Computed values

| Compound | Space group | Method | Formation energy [eV per atom] |
|---|---|---|---|
| zirconium manganese arsenide ZrMnAs | #216 | DFT (r2SCAN) | -0.33 |